Computed values

DFT (PBEsol) predicts that intermetallic NiCu2 (Fm-3m, cubic) has a cell volume V (Z = 4) of 156.5 Å³. r2SCAN meta-GGA gives intermetallic ScFeAl5 (P4/mmm, tetragonal) a cell volume V of 114.1 Å³ and a number of atoms in the cell of 7.